Within hybrid DFT (HSE06), wolframite-type GaTaO$_{4}$ (-1.2% (001) biaxial strain) (remark: without LO-TO splitting) is found to have a top zone-centre optical mode of 867 cm⁻¹.

The 119Sn Mössbauer effect in Pd$_{4}$GaSn [#62] was studied in DFT (r2SCAN), where its δ(Sn) relative to CaSnO$_{3}$ or SnO$_{2}$ equals 1.64 mm/s, its ΔE$_{Q}$(Sn) equals -1.15 mm/s, its V$_{zz}$(Sn) equals 13.6 ×10²¹ V/m² and its quadrupole asymmetry parameter for tin equals 0.33.

Within DFT (r2SCAN), the Ta–GaAs (001) interface is found to have an interfacial energy of 0.649 J/m².

Within DFT (r2SCAN), a neutral niobium vacancy in weberite-type Gd$_{3}$NbO$_{7}$ [#20] (under niobium-rich conditions) is found to have an energy of formation of 14.55 eV.

Within r2SCAN+rVV10, BaLuGaO$_{2}$S$_{2}$ [#62] is found to have a formation energy from the elements of -2.46 eV per atom.

Nb$_{3}$MoS$_{8}$ [#160] was studied in HSE06+D3(BJ), where its formation energy from the elements equals -1.21 eV per atom.

crystalline Ta3HfN4 on amorphous Al2O3 with 2 O/nm² between them was studied in r2SCAN with HSE06 band edges (remark: a learned potential made the glass; doubtful), where its hole injection barrier equals 3.055 eV.

CsAlSe$_{3}$ [#9] ((001) plane strained biaxially by +1.6%, remaining dimensions unchanged) was studied in DFT (PBEsol), where its wavenumber of the lowest-lying optical phonon at the Brillouin zone centre (negative if imaginary) equals 19.55 cm⁻¹.

Y3SBr7 [P3m1] was studied in r2SCAN+rVV10, where its atomic volume equals 32.4 A^3/atom.

Within DFT (r2SCAN), Sr$_{2}$PtCu$_{3}$ [#25] is found to have a (ρλ)_max (worst transport axis) of 27.1 ×10⁻¹⁶ Ω m².

ordered Cs$_{0.5}$K$_{0.5}$LiTe [#99] was studied in DFT (PBEsol) (remark: without LO-TO splitting), where its top zone-centre optical mode equals 322 cm⁻¹.

MgAlB$_{4}$ [#191] (periodic 1/1 multilayer) was studied in hybrid DFT (HSE06), where its atomic volume equals 8.9 A^3/atom.

Ca2P2Se6 [P21/c] was studied in DFT (r2SCAN), where its linear pressure coefficient of E$_{g}$ equals -11.1 meV/GPa, its calculated band gap volume deformation potential equals 0.37 eV, its calculated change in the smallest direct energy gap per unit volumetric strain equals 0.04 eV and its bulk modulus (K) equals 33.8 GPa.

YCuTl$_{5}$ [#123] was studied in SevenNet-l3i5 (machine-learned potential), where its elastic stiffness c44 equals 8.41 GPa, its Poisson's ratio (Hill) equals 0.413, its longitudinal sound velocity v$_{l}$ (polycrystalline) equals 2.294 km/s, its v$_{t}$ (polycrystal) equals 0.882 km/s and its θ$_{D}$ from elastic constants equals 100.3 K.

A lanthanum dopant on a strontium site in B1 SrSe was studied in r2SCAN+rVV10 with HSE06 band edges (remark: further charges may be stable), where its trap level E$_{t}$ − E$_{v}$ (+/0) equals 3.02 eV and its trap depth E$_{c}$ − E$_{t}$ (+/0) equals 0.05 eV.

Within DFT (r2SCAN), MgPd$_{2}$Pt [#123] is found to have a shortest Mg–Pd bond length of 2.77 Å and a shortest Pd–Pt bond length of 2.77 Å.

Within r2SCAN with HSE06 band edges, a phosphorus dopant on a nitrogen site in Ba$_{3}$Ir(CN)$_{3}$ [#176] (growth conditions giving the lowest defect formation energy) is found to have a defect formation energy at mid-gap of 1.84 eV.

Within rVV10, a sheet of ZrPt4S5Se5 [Cm] (2 layers) is found to have a conduction-band effective mass of 0.59 m₀.

C$_{8}$H$_{10}$BrN$_{3}$O$_{2}$ [#9] was studied in r2SCAN+rVV10, where its bulk elastic modulus equals 20 GPa.

Ba2Sc2Sb2P [I4/mmm] was studied in r2SCAN+rVV10, where its (ρλ)_max (worst transport axis) equals 61.8 ×10⁻¹⁶ Ω m².

Within r2SCAN+rVV10 with HSE06 band edges, LaCuOS (001) (P4/nmm) on Cu$_{3}$VSe$_{4}$ (100) (P$\bar{4}$3m) is found to have a valence band step from Cu$_{3}$VSe$_{4}$ to LaCuOS of 0.52 eV and a conduction band step from Cu$_{3}$VSe$_{4}$ to LaCuOS of 1.67 eV.

CsZnPO$_{4}$ [#33] was studied in DFT (r2SCAN), where its electron effective mass m$_{n}$* (density of states) equals 0.46 m₀, its effective density of states at the conduction band edge at 300 K equals 7.9e+18 per cm³, its E$_{CB2}$ − E$_{CB1}$ equals 1.50 eV, its valence-band hole effective mass equals 25 m₀, its density of states effective mass of holes equals 15 m₀ and its hole effective density of states (Nv) at 300 K equals 1.5e+21 per cm³.

BaCaAuSb [#216] was studied in r2SCAN+rVV10, where its energy separation ΔE to the next valence band equals 0.97 eV.

Within r2SCAN+U, Li$_{4}$Mn$_{2}$Ti$_{3}$V$_{3}$O$_{16}$ [#1] is found to have a formation energy from the elements of -2.66 eV per atom.

Pd8TeSe2 [C2/m] was studied in DFT (r2SCAN), where its (ρλ)_max (worst transport axis) equals 20.5 ×10⁻¹⁶ Ω m².

Within r2SCAN+U, the (10-2) surface of CaCrF5 [C2/c] is found to have a surface energy of 0.64 J/m².

La$_{6}$Mg$_{23}$Ru [#225] was studied in DFT (r2SCAN), where its interband contribution to ε$_{2}$ at 0.5 eV equals 88, its interband contribution to ε$_{2}$ at 0.75 eV equals 74, its interband contribution to ε$_{2}$ at 1 eV equals 57, its interband contribution to ε$_{2}$ at 1.25 eV equals 40, its interband contribution to ε$_{2}$ at 1.5 eV equals 33 and its interband contribution to ε$_{2}$ at 2 eV equals 21.

Within r2SCAN+rVV10, BiSn$_{4}$S$_{7}$ [#8] is found to have a per-atom electron population of the occupied S(3p) states of 4.6 and a barycentre of the filled part of the S 3p band referenced to the Fermi energy of -3.59 eV.

BaCoRh$_{4}$P$_{2}$ [#71] was studied in DFT (r2SCAN), where its atomic volume equals 15.7 A^3/atom.

BaB$_{2}$H$_{6}$ [#160] was studied in r2SCAN+rVV10, where its calculated direct gap E$_{g}$^dir equals 4.31 eV.

Within r2SCAN+rVV10 and r2SCAN, TlSmP$_{2}$Se$_{6}$ [#4] (remark: signs depend on the cell's orientation) is found to have a piezoelectric strain coefficient d$_{14}$ of 3.8 pC/N, a piezoelectric strain coefficient d$_{16}$ of -4.5 pC/N, a piezoelectric strain coefficient d$_{21}$ of -1.6 pC/N, a piezoelectric strain coefficient d$_{22}$ of -1.6 pC/N, a piezoelectric strain coefficient d$_{23}$ of 0.9 pC/N and a piezoelectric strain coefficient d$_{25}$ of 5.4 pC/N.

Within DFT (PBEsol), Ag$_{2}$Cu$_{2}$TiS$_{4}$ [#121] is found to have a long-wavelength refractive index n$_{∞}$ averaged over polarisation directions of 2.919.